Computed values

According to GGA-PBEsol, PtAgSr6 in P3, trigonal has a volume of the conventional unit cell of 1028 Å³ and a number of atoms in the cell of 24.

According to r²SCAN, PdZr4Si in P4/mcc, tetragonal has a unit-cell volume of 238.1 Å³ and a number of atoms in the cell of 12.

According to GGA-PBEsol, SbBPAs in R3m, rhombohedral has a cell volume V (hexagonal axes) of 216.9 Å³ and a number of formula units Z of 3.

According to r²SCAN, CuYSi in P6_3/mmc, hexagonal has a volume of the unit cell of 111.7 Å³ and a number of atoms in the cell of 6.

At the r²SCAN+rVV10 level, SnNaN in P6_3mc, hexagonal shows a unit-cell volume (Z = 2) of 104.3 Å³ and a volume per atom of 17.39 Å³.

At the MACE-MPA-0 (machine-learned potential) level, Al4CdZnO8 in C2/m, monoclinic shows a cell volume of 290.8 Å³ and a number of atoms in the cell of 28.

According to PET-OMat-S (machine-learned potential), Tl2SbBi in Ima2, orthorhombic has a cell volume V (32 atoms) of 1315 Å³.

According to r²SCAN, BAl3Sb2As2 in Cmm2, orthorhombic has a volume of the conventional unit cell (16 atoms) of 373.8 Å³ and a volume per atom of 23.37 Å³.

According to r²SCAN+U, LiNpO6P in P-1, triclinic has a volume of the conventional unit cell of 240.1 Å³ and a number of formula units Z of 2.

According to r²SCAN, Y3RuCu2 in P-3m1 has a unit cell volume (6 atoms) of 121.9 Å³.

At the SCC-DFTB (tight binding) level, hcp Ag in P63/mmc shows a cell volume (2 atoms) of 38.59 Å³.

According to r²SCAN, InTi53C27N27 in P1, triclinic has a cell volume (108 atoms) of 1065 Å³.